Calculations on Ag5As [R32] with PET-OMAD-S (machine-learned potential) yield a cell volume (hexagonal axes, 18 atoms) of 305.0 Å³.
With r2SCAN meta-GGA, we obtain for CdAl2Se4 [I-42m] a cell volume (Z = 2) of 361.3 Å³.